La3RuSn (Fmmm) | r2SCAN | cell volume: 1134 Å³ | number of formula units Z: 8 | volume per atom: 28.35 Å³
SnSSe (C2/m, #12) | PBE+D3(BJ) | cell volume V (12 atoms): 288.8 Å³